Calculated properties

* SrZr0.5Sn0.5O3 [I4/mcm], random alloy: r²SCAN (remark: The cell didn't keep the structure that is given, since the atoms of one kind of site moved 0.34 Å together, so its values are those of a distorted form) formation energy per atom -3.0 eV per atom
* K4PbO4 [P-1]: r²SCAN formation energy per atom -1.4 eV per atom
* K2SbF6 [P42/mnm]: r²SCAN formation energy per atom -2.7 eV per atom
* La2CuPtAu2Ge4 [C222]: r²SCAN formation energy per atom -0.7 eV per atom